1. CuInSnSe₄ (Imma, orthorhombic): r2SCAN+rVV10 shifted to the HSE06 gap theoretical onset above band gap 0.32 eV, onset of direct absorption at 10 per μm 1.51 eV, direct absorption at 589 nm 14 per μm, efficiency of an ideal solar cell 0.5 μm thick by direct absorption 12.5 %
2. PdPb2 (I4/mcm), (101) surface, ending in Pb over Pd: r2SCAN meta-GGA tensile surface stress averaged over directions 1.4 N/m
3. La₃NpO₇ (P1̄, triclinic): r2SCAN shifted to the HSE06 gap onset of direct absorption at 1 per μm 3.67 eV, theoretical onset above band gap 0.48 eV, onset of direct absorption at 10 per μm 5.64 eV, direct absorption at 589 nm 0.00 per μm, efficiency of an ideal solar cell 0.5 μm thick by direct absorption 1.0 %
4. HfCo₂Zn (P4/mmm, tetragonal): r2SCAN+SOC orbital moments (spins along c, Co) 0.056 μB, orbital moments (spins along a, Co) 0.054 μB
5. K₆H₄S (Cmcm, orthorhombic): r2SCAN+rVV10 electrons per atom (filled shells, K 3p) 6.0, band centre from the valence band top (filled shells, K 3p) -13.76 eV, electrons per atom (filled shells, H 1s) 1.6, band centre from the valence band top (filled shells, H 1s) -1.32 eV, electrons per atom (filled shells, S 3p) 5.4, band centre from the valence band top (filled shells, S 3p) -0.65 eV
6. HfCo₄In (F4̄3m, cubic): r2SCAN meta-GGA states at the Fermi level 1.40 per eV per atom
7. Mg₂GeO₄ (Imma, orthorhombic): r2SCAN meta-GGA theoretical smallest direct gap 3.809 eV [measured: Mg2GeO4 (spinel, Fd-3m): optical gap = 5.1 eV (film, spectroscopic ellipsometry)]
8. ordered MnIn₀.₅Ga₀.₅ (P4/mmm, tetragonal), lattice fixed to that of Ti₂InGa: r2SCAN meta-GGA lowest optical phonon at the zone centre (negative if imaginary) 74.66 cm⁻¹
9. Hf7ZrO16 (P-1), Nb on Hf's site, site 2i at 0.33 0.09 0.97: r2SCAN with HSE06 band edges zero phonon line (hole capture at charge 0) 3.65 eV, relaxation energy (hole capture at charge 0) 0.83 eV, mean phonon energy (hole capture at charge 0) 79 meV, lower bound on the Huang Rhys factor (hole capture at charge 0) 10.4, emission peak if radiative (hole capture at charge 0) 2.83 eV
10. MgTi2CrIr2Al2 (P-4m2): r2SCAN meta-GGA mean Bader charge (Mg) 1.55 e, mean Bader charge (Ti) 1.32 e, mean Bader charge (Cr) 0.12 e, mean Bader charge (Ir) -3.73 e, mean Bader charge (Al) 1.57 e
11. NiIr₃Zn₄ (I4/mmm, tetragonal): r2SCAN meta-GGA plasma frequency 6.16 eV, rms Fermi velocity 6.36 ×10⁵ m/s, resistivity times mean free path 9.22 ×10⁻¹⁶ Ω m², lowest plasma frequency 5.51 eV, highest plasma frequency 6.46 eV, resistivity times mean free path along best axis 8.38 ×10⁻¹⁶ Ω m²
12. Sr₂CdSbP (Cmc2₁, orthorhombic): r2SCAN+rVV10 mean Bader basin volume (Sr) 20.9 Å³, mean Bader basin volume (Cd) 23.7 Å³, mean Bader basin volume (Sb) 45.9 Å³, mean Bader basin volume (P) 38.3 Å³
13. MoFe₂B₂ (P4/mbm, tetragonal): r2SCAN meta-GGA bulk modulus 252 GPa
14. Cr2Cu2As3O (P4/nmm): r2SCAN+rVV10 mean Bader charge (Cr) 1.24 e, mean Bader charge (Cu) 0.16 e, mean Bader charge (As) -0.50 e, mean Bader charge (O) -1.29 e
15. BaPbSiS₄ (P2₁/m, monoclinic): r2SCAN+rVV10 mean Bader charge (Ba) 1.53 e, mean Bader charge (Pb) 1.15 e, mean Bader charge (Si) 2.71 e, mean Bader charge (S) -1.35 e
16. Ti₃Co₂Au₃ (P6̄2m, hexagonal): r2SCAN meta-GGA log moment slope with log volume 5.32, hydrostatic bulk modulus 154 GPa